Simulation summary

| formula | symmetry | functional | ⟨ε2^inter⟩ (λ = 800–2500 nm) | average 700–1350 nm optical absorption per particle volume for a small spherical nanoparticle in water [μm² per μm³] | average 400–700 nm optical absorption per particle volume for a small spherical nanoparticle in water [μm² per μm³] |
|---|---|---|---|---|---|
| MgAl | P4/mmm, no. 123 | DFT (r2SCAN) | 18.3 | 2.8 | 4.6 |